CsRbO2 (P-62m) | PBEsol, with HSE06's band energies | acoustic phonons' share of the electrons' resistance, to the nearest 5% 0.00 % | momentum relaxation time of electrons 6 fs | electron mobility from full matrix elements, along the best axis 15 cm²/(V s) | size of the Seebeck coefficient with 10¹⁸ electrons per cm³, by that model 420 μV/K | electrons' density-of-states mass on HSE06's bands 0.75 mₑ | electron mobility in the basal plane, where the crystal is tetragonal, trigonal or hexagonal 15 cm²/(V s)
Pd₂AgAs₆ (Pca2₁, orthorhombic) | DFT-r2SCAN | density 7.47 g/cm³ | energy above competing phases 83 meV/atom | cohesive energy 3.29 eV/atom | states at Fermi level 0.24 per eV per atom
SrSb2S4 (Cc) | DFT-HSE06 | theoretical least direct gap 2.37 eV | theoretical band gap with spin-orbit coupling 2.22 eV | theoretical least direct gap with spin-orbit coupling 2.30 eV
Ag₂CdSiTe₃S (Cm, monoclinic) | r2SCAN+rVV10 | hole mass (at 5° from a) 0.27 m_e | hole mass (along b) 1.0 m_e | hole mass (at 5° from the normal to the ab plane) 3.7 m_e